Calculated properties

Within GFN1-xTB (tight binding), Al4PAs2Sb in No. 160 is found to have a volume of the conventional unit cell (hexagonal axes) of 536.2 Å³, a number of formula units Z of 3 and a volume per atom of 22.34 Å³.